Calculated properties

formula, symmetry, functional, cell volume (32 atoms) [Å³], volume per atom [Å³]
ordered NbAs0.5P0.5, Cc, DFT-r2SCAN, 535.4, 16.73